Computed values

| Compound | Space group | System | Functional | a-axis lattice constant [Å] | Unit-cell parameter c [Å] | Average bond length at the dopant site (3 nearest neighbors) [Å] | ΔV_atom/V_atom [%] |
|---|---|---|---|---|---|---|---|
| La4Zn3Si5 | P-6m2, No. 187 | Al substituting for Zn (AlZn) (site 2 of 2), on 1 of 9 sublattice sites | r²SCAN | 4.192 | 17.59 | 2.450 | 0.213 |